r2SCAN meta-GGA gives La2YO3TeI (#129) an incompressibility of 36 GPa. HSE06 hybrid DFT predicts that the La 3d5/2 photoelectron line of LaLuO3 (#62) has a core-level binding energy referenced to the VBM of 827.14 eV. r²SCAN with spin–orbit coupling predicts that free carriers (electrons) in AgCu2TaS4 (#111) has a maximum PF/τ at 300 K with a Seebeck coefficient of at least 100 μV/K in magnitude of 12 ×10¹⁰ W/(m K² s). HSE03 predicts that WCu3 (Pm-3m) (on the lattice of WRu3) has a magnetic moment per atom of 0.5 μ_B/atom. HSE06 hybrid DFT predicts that a nearest-neighbor H_i–O_i pair in monoclinic Ga2O3 (remark: the host may rearrange around H_i–O_i(0)) has a binding energy (positive = bound) for neutral defects of 1.39 eV. r2SCAN meta-GGA predicts that HfWZn4 (F-43m) has a formation energy from the elements of -0.1 eV/atom. r2SCAN meta-GGA gives NaEu2O3 (Immm) a magnetic moment per atom of 2.2 μ_B/atom. r²SCAN+rVV10 with HSE06 band edges gives the PtS2/HfS2 vdW heterojunction a barrier height for electrons going from HfS2 to PtS2 of 0.580 eV.